With MACE-MPA-0 (machine-learned potential), we obtain for H₂HgSiO₄ in Pmc2₁, No. 26 a volume of the unit cell of 151.5 Å³ and a number of formula units Z of 2. With MACE-MPA-0 (machine-learned potential), we obtain for Hf₃Ru₂Cu in P4/mmm, No. 123 a cell volume V of 102.7 Å³ and a number of atoms in the cell of 6. Calculations on HfBi₂Sb in Cmc2₁, No. 36 with HSE yield a unit cell volume of 422.8 Å³ and a number of atoms in the cell of 16. Calculations on NaLiTiTeO₆ in R3, No. 146 with GGA-PBEsol yield a unit cell volume (hexagonal axes, Z = 3) of 357.2 Å³. Calculations on Ca₂CoNi₃As₄ in P4̄m2, No. 115 with r²SCAN yield a unit cell volume of 162.0 Å³ and a number of atoms in the cell of 10. Calculations on MoGa₂Si in C2, No. 5 with r²SCAN yield a volume of the conventional unit cell of 2526 Å³ and a number of formula units Z of 40. With r2SCAN+rVV10, we obtain for Al₆AsP₅ in P31m, No. 157 a unit-cell volume (12 atoms) of 249.7 Å³. With CHGNet 0.3.0 (machine-learned potential), we obtain for B2 W₀.₅Mo₀.₅ a cell volume V (2 atoms) of 32.08 Å³. Calculations on CuAu-type copper gallium telluride with PET-OMAD-S+D3(BJ) (machine-learned potential) yield a cell volume V of 103.8 Å³ and a number of formula units Z of 1. With GGA-PBEsol, we obtain for Li₂CrInO₄ in C2/m, No. 12 a unit-cell volume (Z = 2) of 157.0 Å³. Calculations on neodymium gallium borate in R32, No. 155 with r2SCAN+rVV10 yield a cell volume (hexagonal axes) of 583.2 Å³ and a number of formula units Z of 3. Calculations on LaNi₂Pt₃ in P6/mmm, No. 191 with GGA-PBE yield a volume of the conventional unit cell of 103.0 Å³ and a number of atoms in the cell of 6. Calculations on RbInSe2 in I-42d with r2SCAN+rVV10 yield a unit cell volume (Z = 4) of 529.3 Å³ and a volume per atom of 33.08 Å³. With GGA-PBE, we obtain for Ti₃Co₅Al₃ in P3m1, No. 156 a conventional cell volume (11 atoms) of 144.1 Å³. Calculations on SrMgO₂ in I4₁/amd, No. 141 with r²SCAN yield a volume of the unit cell of 216.7 Å³ and a number of atoms in the cell of 16. With PET-MAD-S 1.6 (machine-learned potential), we obtain for Mg₂AgInSe₄ in Cm, No. 8 a conventional cell volume of 433.4 Å³ and a number of formula units Z of 2. Calculations on Sc₄RuZnGa₂ in R3̄m, No. 166 with r²SCAN yield a unit cell volume (hexagonal axes) of 428.9 Å³ and a number of formula units Z of 3. With rev-vdW-DF2, we obtain for BiSbS₃ in C2/m, No. 12 a volume of the unit cell (20 atoms) of 498.4 Å³ and a volume per atom of 24.92 Å³. With MACE-MPA-0 (machine-learned potential), we obtain for In2GaAlSe6 in R3 a cell volume (hexagonal axes) of 725.4 Å³ and a number of formula units Z of 3. With r²SCAN, we obtain for AgTeO4 in P21/c a cell volume (Z = 2) of 142.7 Å³ and a volume per atom of 11.89 Å³. With GGA-PBEsol, we obtain for LaCuIn in P6̄2m, No. 189 a cell volume of 203.2 Å³ and a number of atoms in the cell of 9. With r²SCAN, we obtain for KIn3Ga2O8 in R-3m a cell volume V (hexagonal axes) of 518.7 Å³, a number of formula units Z of 3 and a volume per atom of 12.35 Å³. With HSE, we obtain for scheelite-type CaMoO4 in I41/a a unit cell volume (24 atoms) of 315.6 Å³. Calculations on AgGaTe2 in R-3m with GGA-PBEsol yield a unit cell volume (hexagonal axes) of 285.9 Å³ and a number of atoms in the cell of 12.